First-principles data

Crystal & Space group & System & Method & Result \\
\hline
Li$_{2}$AgSbS$_{4}$ & I$\bar{4}$2m & - & HSE06 & electron effective mass 0.33 electron masses \\
V$_{2}$MoO$_{8}$ & Cmm2 & - & r²SCAN+rVV10 & mean Bader charge (V) 2.32 e; mean Bader charge (Mo) 2.92 e; mean Bader charge (O) -0.95 e \\
Hf$_{2}$TaNb$_{5}$S$_{12}$ & P1 & - & PET-MAD-S 1.6 (machine-learned potential) & shear modulus (Hill average) 44.26 GPa; Young's modulus (Hill average) 108.5 GPa; highest zone-centre vibration of the computed cell 425.2 cm⁻¹; Poisson's ratio (Hill average) 0.226; longitudinal speed of sound in a polycrystal 4.788 km/s; transverse speed of sound in a polycrystal 2.848 km/s \\
AcVO4 & P21/c & interstitial H & r²SCAN, against HSE06's band edges & defect's donor level, below the conduction-band bottom 1.44 eV; defect's acceptor level, above the valence-band top 4.85 eV; defect's deepest level, from the nearer band edge 1.44 eV; formation energy of interstitial H⁺ at the valence-band top, from H2 gas -2.34 eV \\
Rb$_{2}$CaCdF$_{6}$ & Fm$\bar{3}$m & Al replacing Cd, 1 out of 4 & r²SCAN & calculated widest gap near the Fermi level 5.824 eV; calculated gap between filled and empty levels 0.000 eV \\
MgBeSn$_{2}$As$_{4}$ & I$\bar{4}$ & - & r²SCAN+rVV10 & vibrational free energy (50 K) 37 meV/atom; vibrational free energy (100 K) 33 meV/atom; vibrational free energy (200 K) 15 meV/atom; vibrational free energy (298 K) -13 meV/atom; vibrational free energy (600 K) -141 meV/atom; vibrational free energy (1000 K) -369 meV/atom \\
Cd(0001) contact to single-layer h-BN & - & - & r²SCAN+rVV10 with HSE06 band edges & electron barrier 2.394 eV; hole barrier 3.227 eV \\
Ca$_{2}$RhC$_{2}$ & P$\bar{3}$m1 & - & r²SCAN & shear modulus 29.7 GPa; Young's modulus 79.0 GPa; Poisson ratio 0.33; density 3.77 g/cm³; hydrostatic bulk modulus 68.2 GPa; universal anisotropy index 6.8 \\